First-principles data

LiNH3I (Cmc2_1) was studied in optB86b-vdW, where its ΔE_vac across an isolated layer equals 0.00 eV.
otavite (CdCO3) (R-3c) was studied in GGA-PBEsol, where its bulk elastic modulus equals 103 GPa. As measured, CdCO3 (R-3c) has a bulk modulus of 97 GPa.
Within Boltzmann equation in PET-MAD, on a structure that the potential relaxed and DFT didn't, Ba2CN2Br2 (C2/m) (temperature: 300) is found to have a κC/(κP + κC) at room temperature (phonon BTE, ML potential) of 15 %, a relative contribution of four-phonon processes to the scattering of heat-carrying modes at room temperature, from the Boltzmann transport equation with a machine-learned potential of 14 % and a cutoff MFP giving half of the total lattice thermal conductivity at room temperature by the BTE with a machine-learned force field of 23.1 nm.
GaLuI (P-3m1) was studied in PBEsol with the coupling to phonons, where its electronic specific heat coefficient γ equals 2.07 mJ/(mol K²).